First-principles data

crystal, symmetry, method, remark, result
AsAu2K5O4, "P-42m, no. 111", r2SCAN+rVV10, or more, hole mass in the heaviest direction 50 mₑ
stannite Cu2CdSnS4, I-42m, r2SCAN meta-GGA, -, "hole mass in the heaviest direction 1.01 mₑ; holes' distance to the next band at their edge 0.02 eV; electrons' least distance to the next band, among the states near their edge 1.90 eV; holes' least distance to the next band, among the states near their edge 0.00 eV; distance from the electrons' edge to the other spin's 0.00 eV; distance from the holes' edge to the other spin's 0.00 eV"